{"compound": "Zr2Se", "space_group": "P-3m1", "system": "on the lattice of Zr2S", "method": "SevenNet-l3i5 (machine-learned potential)", "lowest optical phonon at the zone centre (negative if imaginary) [cm⁻¹]": 171.5}
{"compound": "Rb2Sr2NpO6", "space_group": "C2/m", "method": "DFT-r2SCAN", "electron density of states mass [m_e]": 11, "effective density of conduction states at 300 K [per cm³]": 9.4e+20, "distance to the next conduction band of its spin [eV]": 0.00, "distance to the conduction bottom of the other spin [eV]": 0.09, "hole density of states mass [m_e]": 30, "effective density of valence states at 300 K [per cm³]": 4.2e+21}
{"compound": "CdHgSe2", "space_group": "P3m1", "method": "SevenNet-l3i5 (machine-learned potential)", "remark": "without LO-TO splitting", "top optical phonon [cm-1]": 174}
{"compound": "TlBa2F7", "space_group": "P21/c", "method": "G0W0@r2SCAN", "calculated least direct gap by G0W0, before the exciton [eV]": 7.28}